Computed values

Crystal; Space group; Method; Remark; Result; expt.
BaCaCu₂P₂ (barium calcium copper phosphide); P3̄m1, No. 164; r2SCAN; -; "ε″ (interband, 0.5 eV) 0.42; ε″ (interband, 0.75 eV) 0.28; ε″ (interband, 1 eV) 0.31; ε″ (interband, 1.25 eV) 2.6; ε″ (interband, 1.5 eV) 4.5; ε″ (interband, 2 eV) 8.6"; -
MgTiO3; I4/m; vdW-DF-C09; doubtful: it includes the strain energy of another functional's geometry; formation energy per atom -3.10 eV atom⁻¹; MgTiO3 (R-3): formation enthalpy -1572.6 kJ/mol (298.15 K, solution calorimetry)